Computed values

r2SCAN+D3(BJ) predicts that RbCuO in I4/mmm has a theoretical band-gap energy of 1.52 eV.